We ran r²SCAN+rVV10 on TlBaTaS4 in Pnma and found that its mean Bader atomic volume of thallium is 32.1 Å3, its mean Bader atomic volume of barium is 26.6 Å3, its mean Bader atomic volume of tantalum is 14.2 Å3 and its mean Bader atomic volume of sulfur is 31.8 Å3. When a small hole polaron in monoclinic GeTa2O6 in Cc, monoclinic is calculated with DFT (r2SCAN), the self-trapping energy is 0.78 eV, the level position above the VBM is 1.85 eV, the lattice distortion energy is 1.07 eV and the migration barrier is 0.23 eV. We ran r²SCAN+rVV10 on amorphous Hf39Zr27La26Al8 oxynitride with 42% N (remark: a learned potential made the glass; this method failed its lab check; its conductivities tend to be low) and found that its Allen–Feldman thermal conductivity κAF at 300 K is 0.741 W/m-K and its α(300 K) is 0.333 mm²/s. We ran DFT (r2SCAN) on CsV3O6(TeO3)2 in P63 and found that its bulk-to-shear modulus ratio is 1.75, its longitudinal elastic wave velocity (vl) is 4.17 km s⁻¹, its sound velocity vT (shear mode) is 2.38 km s⁻¹, its average sound velocity is 2.64 km s⁻¹, its Debye temperature is 323 K and its amorphous limit of the lattice thermal conductivity is 0.84 W/m-K.